Calculated properties

1. FeCo3Pt2 (P3m1, no. 156): LDA (remark: another spin order may be lower) total magnetic moment 7.89 μB per formula unit
2. Cu3Au-type Mn3Sb: r2SCAN total magnetic moment 3.19 μB per formula unit
3. MnFePt4Ni4 (P2/m, no. 10): HSE06 (remark: not the ground state) total magnetic moment 11.94 μB per formula unit
4. Nb2SiTe2 (I4/mmm, no. 139): r2SCAN+rVV10 net moment 0.00 μB/formula unit
5. La2AlSiH3 (Pm, no. 6): PBEsol magnetic moment per formula unit 0.00 μB
6. Eu2InGaO5 (Ima2, no. 46): PBE+U (remark: another spin order may be lower) magnetic moment 14.00 μB/formula unit
7. Ac2MgS4 (I-42d, no. 122): r2SCAN total magnetic moment 0.00 μB per formula unit
8. MnZr3S6 (Cmc21, no. 36): r2SCAN net moment per formula unit 3.32 μB
9. Pr2AlO3N (I4mm): r2SCAN (remark: 4f moments left out) magnetic moment per formula unit 0.00 μB
10. MgZn2N2 (P-3m1, no. 164): r2SCAN net magnetic moment 0.00 μB/formula unit
11. OsTa5Se3 (Pmmn, no. 59): r2SCAN+rVV10 magnetic moment per formula unit 0.00 μB
12. RbGdTeS (R3m, no. 160): r2SCAN+rVV10 total magnetic moment 0.00 μB/formula unit
13. TlSiTe2 (Pbam, no. 55): r2SCAN magnetic moment per formula unit 0.00 μB
14. LaSbRu2O6 (R32): PBE (remark: another spin order may be lower) total magnetic moment 1.98 μB per formula unit
15. Sc2ZnN (P63/mmc, no. 194): r2SCAN total magnetic moment 0.00 μB per formula unit
16. clinopyroxene zinc metasilicate: r2SCAN total magnetic moment per formula unit 0.00 μB
17. K2MnCl5 (P4/mmm, no. 123): r2SCAN+U+rVV10 net magnetic moment 0.00 μB per formula unit
18. ScHfCo2 (Fm-3m, no. 225): r2SCAN magnetic moment per formula unit 1.14 μB
19. TiCo4Ni5 (Cmmm, no. 65): r2SCAN (remark: the magnetic order is undecided) net magnetic moment 9.12 μB per formula unit
20. CsV4O10 (C2/m): r2SCAN (remark: the magnetic order is undecided) total spin moment 0.00 μB per formula unit
21. Sc3Si2 (P63mc, no. 186): r2SCAN total moment μ_tot 0.00 μB per formula unit
22. BaGdTh2As4 (Imma): r2SCAN+rVV10 net moment per formula unit 0.00 μB
23. TiCo (Pm-3m, no. 221): r2SCAN (remark: doubtful) total spin moment 0.85 μB per formula unit
24. TlMnF4 (C2/c, no. 15): r2SCAN+U (remark: the magnetic order is undecided) total spin moment per formula unit 4.00 μB
25. cubic RbFeF3: PBEsol (remark: not the ground state) total magnetic moment per formula unit 0.00 μB
26. Sr7Sc16TeSe32 (P-1): HSEsol magnetic moment 0.00 μB/formula unit
27. BaCu2ThSe4 (P-3m1, no. 164): r2SCAN+rVV10 total magnetic moment per formula unit 0.00 μ_B
28. LaRu2Si (Pnma, no. 62): r2SCAN+rVV10 net magnetic moment 0.00 μB/formula unit
29. LuHf5 (P-62m): r2SCAN total magnetic moment per formula unit 0.00 μB
30. Pb2Cu(PO4)2 (C2/m, no. 12): r2SCAN total spin moment 0.00 μB per formula unit
31. dicobalt trioxide (Co2O3) (C2/m, no. 12): r2SCAN+U total magnetic moment 0.00 μB/formula unit
32. SrNpTaO6 (P-31c, no. 163): r2SCAN total spin moment 2.00 μB per formula unit